According to r²SCAN+D3, amorphous Ge27Si18Se55 (remark: a learned potential made the glass) has an energy of formation of -0.218 eV atom⁻¹.